Formula & Symmetry & Theory & Remark & Result \\
\hline
TiSnS3 & Pnma & r²SCAN+rVV10 & - & phonon cutoff frequency 376 cm⁻¹; highest Γ-point LO phonon wavenumber 376 cm⁻¹; arithmetic mean of the phonon frequencies 199 cm⁻¹; Debye temperature from the first moment of the phonon density of states 381 K; largest phonon DOS gap 0 cm⁻¹; ZPE 36.9 meV per atom \\
La6SbO12 & R-3 & r²SCAN & may be too low, without LO-TO splitting & phonon cutoff frequency 607 cm⁻¹ \\